Formula & Symmetry & Method & Result \\
\hline
Pd2SnTe & P-6m2 & DFT-r2SCAN & unscreened free-electron (Drude) plasma energy 4.90 eV; minimum Drude plasma frequency over polarization directions 4.45 eV; lowest bulk plasmon energy 15.54 eV; localized surface plasmon resonance quality factor −ε_1/ε_2 at 633 nm 0.39; α_s (opaque sample) 39 %; visible light transmittance of a 10 nm film 26 % \\
NaAlP & C2/m & diffusion Monte Carlo on cohesion (with LDA's fixed nodes, against r2SCAN) & DMC correction to the cohesive energy -0.04 eV/atom \\
Co7IrAs16O48 & C2/m & r2SCAN+U & E_form -1.4 eV/atom \\
SmOs2B2 & Fddd & DFT-r2SCAN & volume-normalized absorption cross section of a small nanosphere in water (400–700 nm) 13 μm²/μm³; volume-normalized absorption cross section of a small nanosphere in water (700–1350 nm) 4.3 μm²/μm³ \\
KHIF & Cm & r2SCAN+rVV10 & Bader partial charge averaged over K sites 0.86 e; Bader partial charge averaged over H sites 0.67 e; Bader partial charge averaged over I sites -0.74 e; Bader partial charge averaged over F sites -0.79 e \\
Yb2AmNbO6 & Pc & DFT-r2SCAN & atomic volume 13 A^3/atom \\
Pd5Ag & P4/mmm & DFT-r2SCAN & lowest zone-center optical phonon frequency (negative if imaginary) 63.69 cm⁻¹ \\
MgPTe3 & C2/m & r2SCAN+rVV10 & mean phonon frequency ⟨ω⟩ for Mg atoms 197 cm⁻¹; mean phonon frequency ⟨ω⟩ for P atoms 331 cm⁻¹; mean phonon frequency ⟨ω⟩ for Te atoms 93 cm⁻¹ \\